In0.1875Ga0.8125P0.75Sb0.25/AlAsSb (Sb fraction 0.25) heterojunction grown on GaAs(001) | HSE06+SOC | electron barrier from the first layer into the second layer: -0.262 eV | hole barrier from the first layer into the second layer: 0.187 eV | calculated band gap E_g of the first layer: 1.481 eV | calculated band gap E_g of the second layer: 1.406 eV